First-principles data

Within r2SCAN meta-GGA, orthorhombic dinickel silicide is found to have a magnetic moment of 0.00 μB per atom. Within HSE06 hybrid DFT, the (100) GdVO₃ surface (Pnma, orthorhombic) (8.4 Å slab) (remark: not the ground state) is found to have a magnetic moment of 1.80 μB per atom. Within r2SCAN meta-GGA, CrSb₂Se₆ (R3, rhombohedral) is found to have a magnetic moment of 0.24 μB per atom. Within r²SCAN+rVV10, La2Mg2Te5 (P42/nmc) is found to have a magnetic moment of 0.00 μB per atom. Within r2SCAN meta-GGA, MoSi₃ (I4/mmm, tetragonal) is found to have a magnetic moment of 0.00 μB per atom. ZnTiF6 (R-3) was studied in r2SCAN meta-GGA, where its magnetic moment equals 0.00 μB per atom. TlMgCrF6 (Ima2) was studied in r²SCAN+U, where its magnetic moment equals 0.00 μB per atom. Within r²SCAN+rVV10, LiZnCl₃ (Cmc2₁, orthorhombic) is found to have a magnetic moment of 0.00 μB per atom. Within DFT (PBEsol), dicalcium manganate (Ca₂MnO₄) (I4/mmm, tetragonal) (remark: not the ground state) is found to have a magnetic moment of 0.43 μB per atom. Within r2SCAN meta-GGA, LiHgPb₂ (P4/mmm, tetragonal) is found to have a magnetic moment of 0.00 μB per atom. EuHg₂ (P6/mmm, hexagonal) was studied in r2SCAN meta-GGA, where its magnetic moment equals 2.34 μB per atom. TlMnSn₂Cl₈ (P1̄, triclinic) was studied in r²SCAN+U+rVV10, where its magnetic moment equals 0.33 μB per atom. GdHgSbO (P4/nmm, tetragonal) was studied in r2SCAN meta-GGA, where its magnetic moment equals 0.00 μB per atom. TaVGe₂ (R3, rhombohedral) was studied in r2SCAN meta-GGA, where its magnetic moment equals 0.00 μB per atom. V₂Mn₃Ru₃ (R3m, rhombohedral) was studied in r2SCAN meta-GGA, where its magnetic moment equals 0.85 μB per atom. Within r2SCAN meta-GGA, Mo₂ReIr₂B₃ (P3m1, trigonal) is found to have a magnetic moment of 0.00 μB per atom. Within r2SCAN meta-GGA, Al₅RuO₉ (P321, trigonal) is found to have a magnetic moment of 0.00 μB per atom. HoCu₂O₄ (C2/c, monoclinic) was studied in r2SCAN meta-GGA (remark: 4f moments left out), where its magnetic moment equals 0.00 μB per atom. Within r2SCAN meta-GGA, Sc2Ti2Ge2N (I4/mmm) is found to have a magnetic moment of 0.00 μB per atom. The (11-20) surface of La2FePdO6 (R-3) (11.3 Å film) was studied in HSE06 hybrid DFT (remark: not the ground state), where its magnetic moment equals 0.40 μB per atom. Within r2SCAN meta-GGA, CrNi₂ (Cmcm, orthorhombic) is found to have a magnetic moment of 0.00 μB per atom. Within r²SCAN+rVV10, CuH₂P₂O₇ (C2/c, monoclinic) is found to have a magnetic moment of 0.00 μB per atom. MgMnGe₂O₆ (P3̄m1, trigonal) was studied in r²SCAN+U (remark: the magnetic order is undecided), where its magnetic moment equals 0.00 μB per atom. ordered Cs₂SbI₀.₅Br₀.₅Cl₅ (P4mm, tetragonal) was studied in HSEsol, where its magnetic moment equals 0.00 μB per atom.